In2SeS (space group P-3m1)
functional: PBE+D3(BJ)
conventional cell volume: 223.1 Å³
number of formula units Z: 2
volume per atom: 27.88 Å³

Ga4InIrLa (space group P4/mmm)
functional: r2SCAN
unit cell volume (Z = 1): 142.2 Å³

SnLa4AsTe2 (space group P2/m)
functional: PBEsol
unit-cell volume (Z = 1): 256.9 Å³

Ta4WNbC6 (space group P3m1)
functional: PBE
unit-cell volume (12 atoms): 133.2 Å³
volume per atom: 11.10 Å³

CuSi4P3 (space group Amm2)
functional: r2SCAN
unit cell volume (Z = 2): 294.6 Å³

Tc2P3 (space group C2/m)
functional: MACE-MPA-0 (machine-learned potential)
unit cell volume: 283.9 Å³
number of atoms in the cell: 20

Mg2SiSe4 (space group Fd-3m)
functional: CAM-B3LYP
unit-cell volume (56 atoms): 1238 Å³

SrLaCuZnSi2 (space group P3m1)
functional: r2SCAN
cell volume: 135.7 Å³
number of formula units Z: 1

Sn2CoAg5 (space group Pmm2)
functional: MACE-MPA-0 (machine-learned potential)
unit cell volume (8 atoms): 147.0 Å³

AlZr2CsSiTe2 (space group I-4m2)
functional: r²SCAN+rVV10
unit-cell volume: 359.8 Å³
number of atoms in the cell: 14
volume per atom: 25.70 Å³

Al2RhLi (space group Fm-3m)
functional: PET-OMat-S (machine-learned potential)
volume of the unit cell: 219.3 Å³
number of formula units Z: 4
volume per atom: 13.70 Å³

U3Ra2O11 (space group Cm)
functional: r²SCAN+U
unit cell volume (Z = 2): 564.8 Å³

Ga3AlAg4S8 (space group C2)
functional: SevenNet-l3i5 (machine-learned potential)
unit cell volume: 706.2 Å³
number of formula units Z: 2
volume per atom: 22.07 Å³

SnPd2Mg2 (space group Immm)
functional: BEEF-vdW
volume of the conventional unit cell: 194.7 Å³
number of atoms in the cell: 10

GeS3 (space group C2/m)
functional: r²SCAN+rVV10
volume of the unit cell: 824.6 Å³
number of formula units Z: 8

Sn2Ni4Ir2C (space group P4/mmm)
functional: r2SCAN
unit-cell volume (9 atoms): 117.3 Å³
volume per atom: 13.04 Å³

Zn2Hg2CdTe5 (space group C2)
functional: r2SCAN
unit cell volume (20 atoms): 648.8 Å³
volume per atom: 32.44 Å³

InAlNiCo (space group I4/mmm)
functional: PET-OMat-S (machine-learned potential)
cell volume (Z = 4): 219.8 Å³

Sn3C6Si5 (space group R3m)
functional: PET-MAD-S 1.6 (machine-learned potential)
unit cell volume (hexagonal axes): 618.4 Å³
number of formula units Z: 3

pyrite-type MgO2
functional: HSE06
unit cell volume: 112.8 Å³
number of atoms in the cell: 12

MgSc3Si (space group Amm2)
functional: r2SCAN
volume of the conventional unit cell (80 atoms): 1749 Å³
volume per atom: 21.86 Å³

AgNbO3 (space group R-3)
functional: r2SCAN
conventional cell volume (hexagonal axes): 404.7 Å³
number of atoms in the cell: 30

FeNaO2 (space group P41212)
functional: r²SCAN+U
unit cell volume: 222.4 Å³
number of formula units Z: 4
volume per atom: 13.90 Å³

YLi9 (space group P4/nmm)
functional: r2SCAN
conventional cell volume: 446.8 Å³
number of atoms in the cell: 20

Sc3BBi (space group Pm-3m)
functional: LDA
unit-cell volume: 95.66 Å³
number of formula units Z: 1
volume per atom: 19.13 Å³

Ga2SeS (space group R3m)
functional: PBEsol+D3(BJ)
unit cell volume (hexagonal axes): 266.3 Å³
number of formula units Z: 3

Li3Rh2Sn3 (space group Pn-3m)
functional: r2SCAN
cell volume V (16 atoms): 261.6 Å³

In2GaAlN4 (space group Amm2)
functional: PBEsol
cell volume: 208.7 Å³
number of formula units Z: 2
volume per atom: 13.04 Å³

AlWO4 (space group Cmmm)
functional: MACE-MPA-0 (machine-learned potential)
remark: doubtful: it relaxed to a cell whose proportions differ from the given one's by over 8%
cell volume V: 127.7 Å³
number of atoms in the cell: 12

SiS2-type BeBr2
functional: rev-vdW-DF2
unit cell volume (Z = 4): 317.1 Å³
volume per atom: 26.42 Å³

gamma-Y2Si2O7 (space group P21/c)
functional: SevenNet-0 (machine-learned potential)
volume of the unit cell (Z = 2): 292.6 Å³
volume per atom: 13.30 Å³

CsLi2Sb (space group Amm2)
functional: HSE06
volume of the conventional unit cell (Z = 2): 262.5 Å³